Simulation summary

Mn5Ba4Rb2TeO18 (R-3m, #166) / r²SCAN+U / enthalpy of formation -2.23 eV atom⁻¹
GaPt4Mg3 (I4/mmm, #139) / r²SCAN / reflectivity (450 nm) 54 % / reflectivity (550 nm) 55 % / reflectivity (633 nm) 59 % / reflectivity (650 nm) 59 %